Calculated properties

* La2TeH4 in No. 166, neutral tellurium monovacancy, 49-atom cell, μi = μi(pure element): optB88-vdW (remark: doubtful: it includes the strain energy of another functional's geometry) formation energy 3.85 eV
* Sc9Mg3O2 in No. 164, neutral scandium monovacancy, under Sc-rich conditions, 6i site with fractional coordinates 0.17, 0.83, 0.33: r²SCAN formation energy 1.50 eV
* In2GeS in No. 122, neutral germanium monovacancy, in the germanium-rich limit: r2SCAN+rVV10 formation energy 2.11 eV
* β-copper(II) orthovanadate, neutral oxygen monovacancy, Wyckoff 4e, x = 0.02, y = 0.74, z = 0.55, oxygen-rich growth conditions: r²SCAN formation energy 2.73 eV
* MgZr2N in R3m, neutral Mg vacancy, 28-atom cell, from the pure elements: r²SCAN formation energy 2.34 eV
* CoAlSi in No. 11, neutral silicon monovacancy, in the silicon-rich limit: r²SCAN (remark: ends as Co on Si's site beside a vacancy of Co) formation energy 2.02 eV
* V5Cr in No. 65, neutral vanadium monovacancy (site 1 of 3), 24-atom cell, Cr-rich growth conditions: PET-OMat-S (machine-learned potential) formation energy 3.13 eV
* Sr2CaLaIr in No. 123, neutral strontium monovacancy, 30-atom cell, μi = μi(pure element): vdW-DF (remark: doubtful: it includes the strain energy of another functional's geometry) formation energy 0.97 eV
* CdInPS in No. 160, neutral phosphorus monovacancy, in the phosphorus-rich limit: r2SCAN+rVV10 formation energy 3.00 eV
* CrVMoO7 in No. 2, neutral oxygen monovacancy, under O-rich conditions, 2i site with fractional coordinates 0.21, 0.05, 0.6: r2SCAN+U formation energy 3.84 eV
* Y3IrAl3SnGe in No. 143, neutral aluminum monovacancy, 27-atom cell, μi = μi(pure element): HSE06 (remark: doubtful: it includes the strain energy of another functional's geometry) formation energy 2.19 eV
* Ca2YAgSe4 in No. 10, neutral calcium monovacancy (site 2 of 2), 32-atom cell, μi = μi(pure element): HSE06 (remark: doubtful: it includes the strain energy of another functional's geometry) formation energy 5.77 eV